r²SCAN run on orthorhombic MgZnS2 [Pna2_1] finished: Cv(50 K) = 20.0 J/(mol K), Cv(100 K) = 47.2 J/(mol K), Cv(200 K) = 78.0 J/(mol K), Cv(298 K) = 88.8 J/(mol K), Cv(600 K) = 96.8 J/(mol K), Cv(1000 K) = 98.8 J/(mol K)
r²SCAN+rVV10 run on Cu2CrSe4 [I-42m] finished: Cv(50 K) = 53.9 J/(mol K), Cv(100 K) = 105.7 J/(mol K), Cv(200 K) = 148.4 J/(mol K), Cv(298 K) = 161.7 J/(mol K), Cv(600 K) = 170.8 J/(mol K), Cv(1000 K) = 173.6 J/(mol K)
r²SCAN+U run on triclinic NiV(BO3)2 [P-1] finished: Cv(50 K) = 9 J/(mol K), Cv(100 K) = 44 J/(mol K), Cv(200 K) = 111 J/(mol K), Cv(298 K) = 153 J/(mol K), Cv(600 K) = 211 J/(mol K), Cv(1000 K) = 233 J/(mol K)
r²SCAN run on NiAs-type MnSb [P63/mmc] finished: Cv(50 K) = 18.8 J/(mol K), Cv(100 K) = 36.2 J/(mol K), Cv(200 K) = 45.6 J/(mol K), Cv(298 K) = 48.0 J/(mol K), Cv(600 K) = 49.4 J/(mol K), Cv(1000 K) = 49.8 J/(mol K)
r²SCAN run on tetragonal magnesium cyanamide (MgCN2) [I-42d] finished: Cv(50 K) = 10.8 J/(mol K), Cv(100 K) = 26.4 J/(mol K), Cv(200 K) = 49.6 J/(mol K), Cv(298 K) = 63.6 J/(mol K), Cv(600 K) = 81.6 J/(mol K), Cv(1000 K) = 90.8 J/(mol K)
r²SCAN+U run on cubic LaMn3Ga4O12 [Im-3] finished: Cv(50 K) = 42 J/(mol K), Cv(100 K) = 138 J/(mol K), Cv(200 K) = 292 J/(mol K), Cv(298 K) = 378 J/(mol K), Cv(600 K) = 462 J/(mol K), Cv(1000 K) = 484 J/(mol K)
r²SCAN+U run on orthorhombic sodium tetrachlorocobaltate (Na2CoCl4) [Pnma] finished: Cv(50 K) = 62.3 J/(mol K), Cv(100 K) = 116.9 J/(mol K), Cv(200 K) = 154.7 J/(mol K), Cv(298 K) = 164.5 J/(mol K), Cv(600 K) = 172.2 J/(mol K), Cv(1000 K) = 173.6 J/(mol K)
r²SCAN run on tetragonal magnesium germanium phosphide (MgGeP2) [P-4m2] finished: Cv(50 K) = 16.8 J/(mol K), Cv(100 K) = 42.0 J/(mol K), Cv(200 K) = 74.4 J/(mol K), Cv(298 K) = 86.8 J/(mol K), Cv(600 K) = 96.4 J/(mol K), Cv(1000 K) = 98.4 J/(mol K)